Simulation summary

compound & space group & system & method & result \\
\hline
CdAl4As4S & R3m & at 300 K & r2SCAN & lattice thermal conductivity 20 W m⁻¹ K⁻¹; κ$_{L}$ (isotopically pure) 20 W m⁻¹ K⁻¹; phonon thermal conductivity κ$_{ph}$ in grains of size 100 nm 9.4 W m⁻¹ K⁻¹; lattice thermal diffusivity α$_{L}$ 13 mm²/s; volumetric heat capacity at constant volume 1.58 MJ/(m³ K); anharmonic linewidth/frequency (heat-capacity-weighted, %) 0.56 \\
InGeSe & R-3m & 300 K & r2SCAN+rVV10 & a-axis phonon thermal conductivity κ$_{ph}$ 16 W m⁻¹ K⁻¹; κ$_{L}$ along b 16 W m⁻¹ K⁻¹; lattice thermal conductivity κ$_{l}$ in the c direction 1.9 W m⁻¹ K⁻¹ \\
MnAl$_{2}$Se$_{2}$S$_{2}$ & C2 & 300 K & r2SCAN & a-axis phonon thermal conductivity κ$_{ph}$ 7.1 W m⁻¹ K⁻¹; κ$_{L}$ along b 9.1 W m⁻¹ K⁻¹; lattice thermal conductivity κ$_{l}$ in the c direction 7.4 W m⁻¹ K⁻¹ \\
Sc$_{7}$BCl$_{12}$ & R3 & 600 K & r2SCAN & a-axis phonon thermal conductivity κ$_{ph}$ 1.1 W m⁻¹ K⁻¹; κ$_{L}$ along b 1.1 W m⁻¹ K⁻¹; lattice thermal conductivity κ$_{l}$ in the c direction 1.3 W m⁻¹ K⁻¹ \\
YSbS$_{3}$ & P2$_{1}$/m & 600 K & r2SCAN+rVV10 & lattice thermal conductivity 1.9 W m⁻¹ K⁻¹; κ$_{L}$ (isotopically pure) 1.9 W m⁻¹ K⁻¹; phonon thermal conductivity κ$_{ph}$ in grains of size 100 nm 1.5 W m⁻¹ K⁻¹; lattice thermal diffusivity α$_{L}$ 1.1 mm²/s; volumetric heat capacity at constant volume 1.77 MJ/(m³ K); anharmonic linewidth/frequency (heat-capacity-weighted, %) 4.1 \\
CaNiP2O7 & P-1 & at 600 K & r2SCAN+U & a-axis phonon thermal conductivity κ$_{ph}$ 1.5 W m⁻¹ K⁻¹; κ$_{L}$ along b 1.8 W m⁻¹ K⁻¹; lattice thermal conductivity κ$_{l}$ in the c direction 1.4 W m⁻¹ K⁻¹ \\
CeTeCl & P4/nmm & 600 K & r2SCAN+rVV10 & a-axis phonon thermal conductivity κ$_{ph}$ 2.1 W m⁻¹ K⁻¹; κ$_{L}$ along b 2.1 W m⁻¹ K⁻¹; lattice thermal conductivity κ$_{l}$ in the c direction 1.6 W m⁻¹ K⁻¹ \\
spinel cobalt orthosilicate & - & 300 K & r2SCAN+U & lattice thermal conductivity 18 W m⁻¹ K⁻¹; κ$_{L}$ (isotopically pure) 19 W m⁻¹ K⁻¹; phonon thermal conductivity κ$_{ph}$ in grains of size 100 nm 10 W m⁻¹ K⁻¹; lattice thermal diffusivity α$_{L}$ 6.1 mm²/s; volumetric heat capacity at constant volume 3.04 MJ/(m³ K); anharmonic linewidth/frequency (heat-capacity-weighted, %) 1.2 \\